When a Eu_Li center in Li8N2Te [No. 109] (at (0, 0.15, 0.18) on the 8b Wyckoff position) is calculated with r²SCAN with HSE06 band edges, the number of unpaired electrons (q = +2) is 6, the number of unpaired electrons (q = +1) is 7 and the number of unpaired electrons (q = 0) is 8.

When Fe3Cr2Ge2 [No. 160] is calculated with r²SCAN, the bare plasma frequency ω_pl is 2.45 eV, the RMS Fermi velocity is 3.14 ×10⁵ m/s, the λ × ρ_0 is 33.0 ×10⁻¹⁶ Ω m², the minimum unscreened plasma frequency is 1.47 eV, the largest principal plasma frequency is 2.81 eV and the electrical resistivity times electron mean free path (ρ·λ) for transport along the best axis is 26.6 ×10⁻¹⁶ Ω m².

We ran r²SCAN on the (101) surface plane of GaZn2AgS4 [No. 121] (a half layer of Ag termination above S) and found that its specific surface energy is 0.6 J m⁻².

We ran r²SCAN on ScCo2Ge [Fm-3m] and found that its ρ_calc is 7.43 g/cm3, its cohesive energy per atom is 4.75 eV/atom and its density of states at the Fermi level is 0.23 per eV per atom.

When V2TiO7 [No. 205] is calculated with r²SCAN with spin–orbit coupling, the VB spin splitting is 0.00 meV, the VB spin-splitting coefficient α is 0.00 eV Å, the spin-orbit split-off energy of the conduction band is 0.004 eV, the magnitude of the conduction-band spin splitting is 0.00 meV and the conduction-band spin-splitting coefficient α is 0.00 eV Å.

When ThICl [No. 11] is calculated with r²SCAN+rVV10, the η of the EFG at Th is 0.11 and the η of the EFG at I is 0.17.

When double perovskite ReSr2LiO6 [No. 225] is calculated with r²SCAN, the r2SCAN E_g w/o SOC is 2.13 eV.

We ran r²SCAN with HSE06 band edges on a H_i center in alpha-Li3BO3 (at the allowed chemical potentials that minimize its formation energy) and found that its defect formation energy at mid-gap is 2.29 eV.

When CaAsI [No. 11] is calculated with r²SCAN+rVV10, the volume-specific absorption cross-section σ_abs/V of a small sphere in H₂O (400–700 nm) is 15 μm²/μm³ and the volume-specific absorption cross-section σ_abs/V of a small sphere in H₂O (700–1350 nm) is 3.5 μm²/μm³.

When amorphous Si64H25C11 at 2.160 g/cm³ is calculated with r²SCAN (remark: a learned potential made the glass), the static relative permittivity ε_r is 13.203.

When the (0001) surface plane of MgGeBr4 [No. 166] is calculated with r²SCAN+rVV10, the E_vac − E_CBM (semilocal DFT) is 3.67 eV and the semilocal ionisation potential IP = E_vac − E_V is 6.34 eV.

When wurtzite-stannite ZnAg2SiS4 is calculated with r²SCAN (remark: signs depend on the cell's orientation), the ionic contribution to the Pockels coefficient r33 is -1.14 pm/V, the ionic contribution to the Pockels coefficient r23 is 0.90 pm/V, the ionic contribution to the Pockels coefficient r42 is 0.56 pm/V, the ionic contribution to the Pockels coefficient r51 is 1.02 pm/V and the ionic contribution to the Pockels coefficient r13 is 0.47 pm/V.

When CaMgGe [Pnma] (at 600 K) is calculated with r²SCAN, the ω at 50% κ_ph accumulation (100 nm grains) is 77 cm^-1 and the ω at 90% κ_ph accumulation (100 nm grains) is 140 cm^-1.

We ran r²SCAN on Zn2AgPd [No. 123] and found that its shear modulus of elasticity is 26.9 GPa, its tensile modulus is 75.4 GPa, its Poisson's ratio is 0.40, its ρ_calc is 9.71 g/cm3, its bulk modulus is 127 GPa and its A_U is 15.

When VNbSe4 [No. 10] is calculated with r²SCAN+rVV10, the elastic modulus c11 is 112 GPa, the elastic modulus c12 is 20.7 GPa, the elastic modulus c13 is 11.8 GPa, the elastic modulus c22 is 118 GPa, the elastic modulus c23 is 13.0 GPa and the elastic modulus c33 is 44.8 GPa.

We ran r²SCAN on CuPt2Rh [No. 65] and found that its ρλ along the worst axis is 6.78 ×10⁻¹⁶ Ω m².

When Zn2Fe5V3 [No. 99] is calculated with r²SCAN, the total magnetic moment per atom is 0.6 μ_B/atom.

When BaCm(CO3)2F [No. 166] is calculated with r²SCAN, the 5p orbital population per Ba atom (occupied states) is 6.0, the barycentre of the filled part of the Ba 5p band referenced to the valence band edge E_v is -10.87 eV, the occupation number n_6d per Cm atom is 1.1, the centroid of the occupied Cm 6d PDOS (VBM set to zero) is -4.24 eV, the occupation number n_5f per Cm atom is 7.1 and the centroid of the occupied Cm 5f PDOS (VBM set to zero) is -0.88 eV.

When AlGaInMnO6 [No. 33] is calculated with r²SCAN, the ρ_calc is 5.56 g/cm3, the formation energy ΔE_cp relative to the most competing phases is 46 meV atom⁻¹ and the cohesive energy per atom is 5.20 eV/atom.

When B1 MgS is calculated with derived from AMSET without the carriers' screening of phonons (r²SCAN's bands fitted to HSE06's, with spin-orbit coupling), and from the phonons' Boltzmann equation (r²SCAN+rVV10), the peak n-type ZT at 600 K with the lattice thermal conductivity scaled from 300 K is 0.0476.

We ran HSE06 with spin–orbit coupling on electron transport in Ca3AsP [No. 14] and found that its thermopower S with 1e+18 carriers/cm³ at 600 K is -504 uV/K, its thermopower S with 1e+19 carriers/cm³ at 600 K is -315 uV/K, its thermopower S with 1e+20 carriers/cm³ at 600 K is -176 uV/K and its thermopower S with 1e+21 carriers/cm³ at 600 K is -91 uV/K.

We ran PBEsol on AlZnHf4N2 [No. 187] and found that its elastic modulus C33 is 257.6 GPa, its elastic modulus C44 is 114.7 GPa, its ν (Hill average) is 0.229, its polycrystalline P-wave velocity is 5.166 km/s, its aggregate shear-wave velocity V_S is 3.062 km/s and its Debye temperature from elastic wave velocities is 406.5 K.

We ran r²SCAN+rVV10 on Pb2PoS [P63/mmc] and found that its shear modulus of elasticity is 22 GPa and its tensile modulus is 58 GPa.

We ran r²SCAN on SnSiO3 [No. 13] and found that its maximum phonon frequency is 1162 cm^-1, its highest LO phonon frequency at Γ is 1162 cm^-1, its mean vibrational frequency is 430 cm^-1, its first-moment Debye temperature is 824 K, its widest gap in the phonon density of states is 43 cm^-1 and its E_ZPE is 79.9 meV atom⁻¹.

When eta-Ni3Ti is calculated with PBE, the bulk modulus is 193 GPa.

We ran r²SCAN on Co4Hf2ScSi4 [No. 71] and found that its average volume per atom is 14 A^3/atom.

When an Er_i center in erbium pyrogermanate (Er2Ge2O7) (at the allowed chemical potentials that minimize its formation energy) is calculated with r²SCAN with HSE06 band edges, the defect formation energy at mid-gap is 2.99 eV.

We ran r²SCAN+U on the (120) surface plane of wolframite-type MoNiO4 and found that its specific surface energy is 0.9 J m⁻².

We ran r²SCAN on Pb2RbF7 [No. 65] and found that its g(E_F) is 0.23 per eV per atom.

We ran r²SCAN+rVV10 on a-Ge32Se44S24 (at.%) (remark: a learned potential made the glass; this method failed its lab check; its conductivities tend to be low) and found that its thermal conductivity at room temperature from Allen-Feldman theory is 0.159 W m-1 K-1 and its 300 K thermal diffusivity is 0.123 mm²/s.

When Bi2Sb4O8S [No. 2] is calculated with optPBE-vdW, the average volume per atom is 19 A^3/atom.

We ran r²SCAN on Al2O3 with a crystalline NbRu overlayer (remark: a learned potential made the glass) and found that its metal work function after separation from the dielectric is 4.090 eV and its unrelaxed W_ad is 3.149 J m⁻².